Task: estimate the r²SCAN result for intermetallic Sr2Rh2Al (C2/c, monoclinic).
Answer: magnetic moment per formula unit 0.00 μB

Q: What does r2SCAN+U give for Sr3Mn2UO9 (strontium manganese uranium oxide) (P-3m1, trigonal)?
A: The magnetic moment per formula unit is 8.00 μB.

Q: What does HSEsol give for Bi8Ba8AtCl39 (P1, triclinic)?
A: The magnetic moment per formula unit is 0.00 μB.

Task: estimate the r²SCAN result for ScFe5Ga7 (Imm2).
Answer: magnetic moment per formula unit 11.25 μB